Computed values

According to r2SCAN with independent particles and HSE06's gap, where absorption reaches 1 per μm, O8Po3Ti in No. 206 (gap: HSE06, wavelength: 589, thickness: 500) (remark: by direct transitions alone, 0.05 eV above the indirect gap) has a photon energy at α = 1 × 10⁴ cm⁻¹ of 4.35 eV.
According to r2SCAN+rVV10, a neutral W vacancy (site 1 of 2) in TaNbW2Se8 in P3m1 (36-atom cell) has an average outward movement of the atoms coordinating the defect site of 0.060 Å and a maximum displacement of a host atom from its unrelaxed position of 0.131 Å.
According to r²SCAN, Co2HfSi in Fm-3m has a C_abs/V of a small sphere in water (400–700 nm) of 6.5 μm²/μm³ and a C_abs/V of a small sphere in water (700–1350 nm) of 3.3 μm²/μm³.
At the HSE level, the F-Zn pair (F_{O}–Zn_{Ga}) in monoclinic gallium oxide shows an Eb (Fermi level at the host's own trapped hole's level, positive means attraction) of 0.01 eV, an Eb (Fermi energy at mid-gap, positive means attraction) of 0.88 eV, an Eb (Fermi energy at the conduction band edge, positive means attraction) of 0.88 eV and an Eb (neutral pair from neutral constituents, positive means attraction) of 4.08 eV.
At the r²SCAN level, As2Li8Se in No. 71 shows a ⟨q_Bader⟩(Li) of 0.86 e, a ⟨q_Bader⟩(As) of -2.53 e and a ⟨q_Bader⟩(Se) of -1.84 e.
According to GGA-PBEsol, AlInMgTe4 in No. 82 has a calculated direct band gap of 1.399 eV.
At the r²SCAN level, Co2CrIr in No. 40 shows an average Bader volume of Cr of 9.6 Å3, an average Bader volume of Co of 11.2 Å3 and an average Bader volume of Ir of 17.0 Å3.
At the r2SCAN with spin–orbit coupling level, ZrTe in P-6m2 (remark: The undoped crystal's own electrons and holes change the coefficient by 10 μV/K or more up to 10²⁰ per cm³ at 300 K, up to 10²⁰ at 600 K and up to 10²¹ at 900 K, and the second set's often at heavier doping and lower temperature too. Those values hang on the overlap, and on giving electrons and holes the same relaxation time. r2SCAN can close a real gap. HSE06 gives these bands no gap) shows a ni(300 K) of 1.3e+20 cm⁻³, a ni(600 K) of 2.1e+20 cm⁻³ and a ni(900 K) of 3.1e+20 cm⁻³.
At the GGA-PBEsol level, CsN2V in No. 227 (-1% uniaxial strain along [110]) shows a mean atomic volume of 17.7 Å³/atom.
At the r²SCAN level, Fe3Ni in No. 123 shows a shortest Fe–Fe distance of 2.47 Å and a minimum iron–nickel bond distance d_min of 2.47 Å.
At the r²SCAN level, BeCr2Si3 in No. 151 shows a mean atomic volume of 11.2 Å³/atom.
According to r²SCAN, a neutral H interstitial defect in Ru5V4Zr in No. 123 (40-atom cell) has a maximum displacement of a host atom from its unrelaxed position of 0.038 Å.
At the GW (G₀W₀@r2SCAN) level, ramsdellite titanium dioxide shows a calculated minimum direct band gap of 4.37 eV, a spectral weight of the quasiparticle peak at the VBM of 0.73 and a spectral weight of the quasiparticle peak at the CBM of 0.73. In the lab, TiO2 (anatase, I41/amd) shows a smallest direct gap of 3.5 eV.
According to r²SCAN, AlAuNb in No. 187 has a heat of formation of -0.29 eV/atom.
At the r2SCAN with spin–orbit coupling level, As2Te5 in No. 12 (remark: The undoped crystal's own electrons and holes change the coefficient by 10 μV/K or more up to 10²⁰ per cm³ at 300 K, up to 10²⁰ at 600 K and up to 10²¹ at 900 K, and the second set's often at heavier doping and lower temperature too. Those values, of which some even have their sign reversed, hang on the overlap, and on giving electrons and holes the same relaxation time. r2SCAN can close a real gap. HSE06 gives these bands no gap) shows an intrinsic thermopower along the most conductive direction at room temperature of 23 uV/K, an intrinsic thermopower along the most conductive direction at 600 K of -27 uV/K, an intrinsic thermopower along the most conductive direction at 900 K of -54 uV/K, an intrinsic S at room temperature along the principal axis with the second-largest σ of 3 uV/K, an intrinsic S at T = 600 K along the principal axis with the second-largest σ of 13 uV/K and an intrinsic S at T = 900 K along the principal axis with the second-largest σ of -9 uV/K.
At the r²SCAN level, Fe3Ge2Zr in No. 194 shows a maximum sphere-projected spin moment of 2.82 μB, a mean spin splitting ⟨ΔEs⟩ of the filled bands (topmost 1 eV) of 0.053 eV, an average spin splitting within 1 eV above the conduction band minimum of 0.068 eV, a largest transport spin polarization of 0.0 % and an energy difference E_non-AM − EAM between the most stable non-altermagnetic and altermagnetic orders of 24 meV per magnetic atom.
At the r2SCAN+rVV10 level, Na2LiCaCl5 in Cmc21 shows an energy separation ΔE to the next valence band of 0.00 eV.
According to r2SCAN+U+rVV10, CsZnCrCl6 in P312 has a maximum sphere-projected spin moment of 2.74 μB.
At the HSE level, O7PdSe2 in No. 87 shows a calculated Eg of 2.27 eV.
According to r2SCAN+rVV10 shifted to the HSE06 gap, S12Sm6U in No. 148 (remark: 4f levels left out) has a calculated absorption threshold measured from the band-gap energy of 0.35 eV, a direct absorption edge (α = 10 μm⁻¹) of 2.79 eV, a direct absorption coefficient at 589 nm of 0.60 per μm and an ideal solar cell efficiency for a 0.5 μm thick absorber with direct absorption only of 14.9 %.
At the HSE06 with spin–orbit coupling level, holes in NaLi2PO4 in Pnma (remark: The holes are so heavy that they may hop rather than move in bands, which the calculation assumes) shows a Seebeck coefficient at 600 K and a carrier concentration of 1e+18 cm⁻³ of 832 uV/K, a Seebeck coefficient at 600 K and a carrier concentration of 1e+19 cm⁻³ of 634 uV/K, a Seebeck coefficient at 600 K and a carrier concentration of 1e+20 cm⁻³ of 436 uV/K and a Seebeck coefficient at 600 K and a carrier concentration of 1e+21 cm⁻³ of 239 uV/K.
According to r²SCAN, AlTi4Zn3 in No. 47 has an aluminum electric field gradient (Vzz) of -2.28 ×10²¹ V/m², an Al-site field-gradient asymmetry parameter of 0.03, an Al quadrupolar coupling magnitude of 8.10 MHz and a highest pure quadrupole resonance frequency of aluminum of 2.43 MHz.
At the r²SCAN level, CSc3Zn in No. 221 shows a calculated Eg of 0.00 eV.
At the r²SCAN level, ZrTi4Ni2 in Cmmm (remark: metallic, and in good metals electrons carry most of the heat) shows a Pugh's ratio B/G of 3.20, a vl of 5.74 km s⁻¹, a transverse elastic wave velocity vt of 2.69 km s⁻¹, a vm of 3.03 km s⁻¹, a Debye temperature of 356 K and a minimum lattice thermal conductivity of 0.96 W/m-K.